Calculated properties

Calculations on CdZnAlIn3O8 (R3m) with LDA yield a unit cell volume (hexagonal axes) of 513.0 Å³ and a number of formula units Z of 3.
With r2SCAN, we obtain for Fe$_3$Al$_2$Ge (P6/mmm, No. 191) a cell volume V (6 atoms) of 87.90 Å³ and a volume per atom of 14.65 Å³.
Calculations on Ba$_2$Zn(PO$_4$)$_2$ (P2$_1$/c, No. 14) with r2SCAN yield a conventional cell volume of 396.2 Å³ and a number of atoms in the cell of 26.
Calculations on B1 KCl with MACE-MPA-0+D3(BJ) (machine-learned potential) yield a cell volume V of 247.5 Å³, a number of atoms in the cell of 8 and a volume per atom of 30.94 Å³.
Calculations on Sc$_2$Si$_3$Ge (Pm, No. 6) with PBEsol (remark: doubtful: it relaxed to a cell whose proportions differ from the given one's by over 8%) yield a unit cell volume of 99.75 Å³, a number of atoms in the cell of 6 and a volume per atom of 16.63 Å³.
Calculations on Cs$_2$NiTe$_2$ (P-1, No. 2) with r2SCAN yield a conventional cell volume of 414.8 Å³ and a number of atoms in the cell of 10.
Calculations on Co$_{17}$Ni$_{12}$ (I-43m, No. 217) with r2SCAN yield a conventional cell volume of 628.1 Å³ and a number of formula units Z of 2.
Calculations on UAs$_2$ (P4/nmm, No. 129) with HSE06+D3 yield a unit cell volume of 124.9 Å³ and a number of atoms in the cell of 6.
With LDA, we obtain for Mg$_5$S$_4$Te (I4/m, No. 87) a volume of the conventional unit cell of 380.0 Å³ and a number of formula units Z of 2.
Calculations on BaPbTe$_2$ (R-3m, No. 166) with PET-MAD-S 1.6 (machine-learned potential) yield a volume of the conventional unit cell (hexagonal axes, 12 atoms) of 467.8 Å³.
With PET-MAD-S 1.6+D3(BJ) (machine-learned potential), we obtain for SrCaF4 (P4/mmm) a conventional cell volume of 88.19 Å³, a number of formula units Z of 1 and a volume per atom of 14.70 Å³.
Calculations on ZrTa$_5$Pt$_2$ (P-4m2, No. 115) with PBEsol yield a volume of the unit cell of 138.4 Å³, a number of atoms in the cell of 8 and a volume per atom of 17.29 Å³.
Calculations on Y2CuAgSn (Amm2) with r2SCAN yield a unit cell volume of 224.9 Å³, a number of atoms in the cell of 10 and a volume per atom of 22.49 Å³.
With vdW-DF-cx, we obtain for BaYCu$_2$Ga$_2$ (P-3m1, No. 164) a unit cell volume (Z = 1) of 133.2 Å³.
Calculations on Ta$_4$WC$_5$ (I4/mmm, No. 139) with PBEsol yield a unit cell volume (20 atoms) of 215.9 Å³.
With r2SCAN+rVV10, we obtain for cubic GaSb a cell volume (8 atoms) of 227.8 Å³.
Calculations on Zr4Se3S (I4mm) with PBEsol yield a cell volume of 306.2 Å³, a number of formula units Z of 2 and a volume per atom of 19.14 Å³.
Calculations on KLaHf$_2$O$_6$ (I-42m, No. 121) with r2SCAN yield a unit cell volume (20 atoms) of 272.7 Å³ and a volume per atom of 13.63 Å³.
Calculations on TaW$_4$Ru$_3$ (P4/mmm, No. 123) with PBE yield a cell volume V of 125.1 Å³ and a number of atoms in the cell of 8.
Calculations on MnGa (P213) with HSE06 (remark: doubtful) yield a volume of the conventional unit cell of 134.3 Å³ and a number of atoms in the cell of 8.
With vdW-DF3-opt2, we obtain for Ni$_4$GeSi (P4mm, No. 99) a volume of the conventional unit cell (6 atoms) of 70.57 Å³ and a volume per atom of 11.76 Å³.
With PET-MAD-S 1.6 (machine-learned potential), we obtain for CdSb$_2$ (I4$_1$22, No. 98) a volume of the conventional unit cell (12 atoms) of 385.6 Å³ and a volume per atom of 32.13 Å³.
With r2SCAN+rVV10, we obtain for SbF$_3$ (Ama2, No. 40) a cell volume V of 248.3 Å³ and a number of formula units Z of 4.
Calculations on Ba$_2$OTe (P4/nmm, No. 129) with HSE06 yield a unit-cell volume of 257.3 Å³ and a number of atoms in the cell of 8.